Simulation summary

Ni3AuZn2 (space group P4/mmm)
functional: PBEsol
unit cell volume (6 atoms): 73.26 Å³

Ba10CuZn4W5O30 (space group P-1)
functional: r²SCAN+U
unit cell volume (50 atoms): 671.0 Å³

Ti8OsCu2Te (space group P-1)
functional: HSE06+D3
unit cell volume: 362.6 Å³
number of formula units Z: 2
volume per atom: 15.11 Å³

Hf2In (space group P21/m)
functional: r²SCAN
unit cell volume: 130.3 Å³
number of formula units Z: 2
volume per atom: 21.72 Å³

TiMn3RuP4 (space group C2/m)
functional: r²SCAN+rVV10
unit cell volume (36 atoms): 509.4 Å³

ZnS (space group P3m1)
functional: MACE-MPA-0 (machine-learned potential)
unit cell volume (44 atoms): 889.4 Å³
volume per atom: 20.21 Å³

MgBeGe2P4 (space group I-4)
functional: MS1
unit cell volume: 315.7 Å³
number of atoms in the cell: 16

hollandite KV4O8
functional: r²SCAN
unit cell volume: 287.6 Å³
number of atoms in the cell: 26